{"compound": "ScNi2Ga3", "space_group": "P6/mmm", "method": "r²SCAN", "interband ε2 (3 eV)": 17, "interband ε2 (5 eV)": 11}
{"compound": "Ba2SrGeO", "space_group": "#123", "method": "r²SCAN+rVV10", "interband ε2 (3 eV)": 9.5, "interband ε2 (5 eV)": 5.4}
{"compound": "Cu2O (cuprous oxide)", "space_group": "#11", "method": "r²SCAN", "interband ε2 (3 eV)": 8.6, "interband ε2 (5 eV)": 4.4}
{"compound": "WRuZn", "space_group": "P4/nmm", "method": "r²SCAN", "interband ε2 (3 eV)": 31, "interband ε2 (5 eV)": 14}
{"compound": "Ni3Pd2Ga8", "space_group": "Cmmm", "method": "r²SCAN", "interband ε2 (0.5 eV)": 106, "interband ε2 (0.75 eV)": 51, "interband ε2 (1 eV)": 28, "interband ε2 (1.25 eV)": 18, "interband ε2 (1.5 eV)": 15, "interband ε2 (2 eV)": 11}
{"compound": "YScIn2", "space_group": "#225", "method": "r²SCAN", "interband ε2 (0.5 eV)": 26, "interband ε2 (0.75 eV)": 24, "interband ε2 (1 eV)": 40, "interband ε2 (1.25 eV)": 41, "interband ε2 (1.5 eV)": 31, "interband ε2 (2 eV)": 23}
{"compound": "Ca2Pt4Ge3Sb", "space_group": "#115", "method": "r²SCAN", "interband ε2 (0.5 eV)": 54, "interband ε2 (0.75 eV)": 35, "interband ε2 (1 eV)": 35, "interband ε2 (1.25 eV)": 29, "interband ε2 (1.5 eV)": 21, "interband ε2 (2 eV)": 12}
{"compound": "Ca4YZn5", "space_group": "#123", "method": "r²SCAN", "interband ε2 (0.5 eV)": 56, "interband ε2 (0.75 eV)": 23, "interband ε2 (1 eV)": 13, "interband ε2 (1.25 eV)": 10, "interband ε2 (1.5 eV)": 8.5, "interband ε2 (2 eV)": 8.3}